DFT results

When the Mg_{Al} defect in grossite (monocalcium dialuminate) (Wyckoff position 8f (0.12, 0.44, 0.74)) is calculated with r²SCAN with HSE06 band edges (remark: further charges may be stable), the emission width at 300 K (electron capture at charge 0) is 0.84 eV.
When the N_{O} defect in zinc aluminate spinel is calculated with r²SCAN with HSE06 band edges, the emission width at 300 K (electron capture at charge 0) is 0.79 eV.